First-principles data

* Mg4NiCu2 [R-3m]: r²SCAN G 30.6 GPa, modulus of elasticity 79.5 GPa, ν 0.30, mass density 4.05 g/cm³, inverse volume compressibility 65.6 GPa, universal anisotropy factor AU 0.13
* VTi3Mg2N6 [No. 13]: r²SCAN G 174 GPa, modulus of elasticity 415 GPa
* SrScSi4N7 [P63mc]: r²SCAN G 132 GPa, modulus of elasticity 324 GPa, ν 0.23, mass density 3.94 g/cm³, inverse volume compressibility 197 GPa, universal anisotropy factor AU 0.04
* Hf4AlN2 [Cmcm]: GGA-PBEsol G 103 GPa, modulus of elasticity 260 GPa
* ReWV2 [No. 131]: r²SCAN G 105 GPa, modulus of elasticity 279 GPa
* La2SiO7C [No. 2]: r²SCAN G 46.1 GPa, modulus of elasticity 122 GPa, ν 0.32, mass density 5.04 g/cm³, inverse volume compressibility 111 GPa, universal anisotropy factor AU 0.51
* ordered Ta0.25Nb0.75W [No. 47]: r²SCAN G 75.1 GPa, modulus of elasticity 204 GPa, ν 0.36, mass density 14.8 g/cm³, inverse volume compressibility 245 GPa, universal anisotropy factor AU 0.32
* InZnAg2Sc4 [No. 166]: r²SCAN G 33.3 GPa, modulus of elasticity 88.1 GPa, ν 0.32, mass density 5.90 g/cm³, inverse volume compressibility 82.7 GPa, universal anisotropy factor AU 2.1
* Ni2BiYO6 [No. 146]: r2SCAN+U G 66.8 GPa, modulus of elasticity 174 GPa, ν 0.31, mass density 7.10 g/cm³, inverse volume compressibility 146 GPa, universal anisotropy factor AU 0.20
* Ag2MnGeS4 [I-42m]: r²SCAN G 16.7 GPa, modulus of elasticity 45.9 GPa, ν 0.38, mass density 4.43 g/cm³, inverse volume compressibility 61.9 GPa, universal anisotropy factor AU 0.73
* LaNb2N3 [Immm]: r²SCAN G 128 GPa, modulus of elasticity 324 GPa, ν 0.26, mass density 7.71 g/cm³, inverse volume compressibility 222 GPa, universal anisotropy factor AU 0.30
* MoTiInO6 [No. 102]: r2SCAN+U G 94.1 GPa, modulus of elasticity 247 GPa, ν 0.31, mass density 5.70 g/cm³, inverse volume compressibility 218 GPa, universal anisotropy factor AU 1.1